DFT-r2SCAN run on Ni20P6Sc3 [Fm-3m] finished: E_form = -0.6 eV/atom
MACE-MPA-0 (machine-learned potential) run on CoIn2 [I4/mcm] finished: E_form = 0.0 eV/atom
DFT-r2SCAN run on La3Pd20Si6 [Fm-3m] finished: E_form = -0.8 eV/atom
MS2 run on Al2HfZn3 [P4/mmm] (remark: doubtful: it includes the strain energy of another functional's geometry) finished: E_form = -0.1 eV/atom
DFT-HSE06 run on Ir3Si [I4/mcm] (remark: doubtful: it includes the strain energy of another functional's geometry) finished: E_form = -0.5 eV/atom; vs measured: formation enthalpy = -36.7 kcal/mol, or -0.398 eV/atom (298 K)
DFT-r2SCAN run on AsNi2Sc6 [Immm] finished: E_form = -0.5 eV/atom
DFT-r2SCAN run on ordered Ba0.5Sr0.5Pd5 [Pmmm] finished: E_form = -0.4 eV/atom
RPA@r²SCAN run on AlLiO4Si [I-4] finished: E_form = -3.1 eV/atom; vs measured: AlLiO4Si (eucryptite): formation enthalpy = -507.1 kcal/mol (298 K)
r²SCAN+U run on CoF6Fr2Tl [Immm] finished: E_form = -2.5 eV/atom
r²SCAN+U run on KO8P2Pu [C2/m] finished: E_form = -2.7 eV/atom
r²SCAN+rVV10 run on AuHI2K4 [P2/m] finished: E_form = -0.9 eV/atom
DFT-r2SCAN run on Co4FeTa [P3m1] finished: E_form = 0.0 eV/atom
PBE+D3 run on orthorhombic calcium stannate finished: E_form = -2.3 eV/atom
r²SCAN+rVV10 run on ErK3Se6Y2 [C2/m] finished: E_form = -2.1 eV/atom
DFT-HSE06 run on Hf2S [P63/mmc] finished: E_form = -1.2 eV/atom
DFT-r2SCAN run on O2OsP2Pr2Ru [P-4m2] finished: E_form = -2.1 eV/atom